{"compound": "SrIn2S4", "space_group": "Fddd", "system": "In on S's site, site 32h at 0.02 -0.0 0.66", "method": "DD-RSH-CAM", "remark": "further charges may be stable", "(−1/−3) level relative to the valence band maximum [eV]": 3.67, "(−1/−3) level's depth below the conduction band minimum [eV]": 0.16}
{"compound": "In6IrMg12", "space_group": "R-3", "method": "DFT-r2SCAN", "CIE 1976 lightness": 90, "CIE a*": 0.00, "CIELAB b* (+ yellow, − blue)": 0.00, "CIELAB chroma": 0.00}
{"compound": "AlAsCdSe", "space_group": "Pca2_1", "system": "carriers: holes", "method": "DFT-HSE06", "density of states effective mass of holes calculated with the HSE06 hybrid functional [m0]": 0.59, "assured valence-band density of states effective mass at the HSE06 level [m0]": 0.59, "hole Fermi surface complexity factor (HSE06)": 0.8, "assured p-type complexity factor at the HSE06 level": 0.8}
{"compound": "B3V2", "space_group": "Cmcm", "method": "DFT-r2SCAN", "elastic compliance constant s11 at T = 0 K [1/TPa]": 2.17, "elastic compliance constant s22 at T = 0 K [1/TPa]": 1.59, "elastic compliance constant s33 at T = 0 K [1/TPa]": 1.62, "elastic compliance constant s12 at T = 0 K [1/TPa]": -0.36, "elastic compliance constant s13 at T = 0 K [1/TPa]": -0.38, "elastic compliance constant s23 at T = 0 K [1/TPa]": -0.18}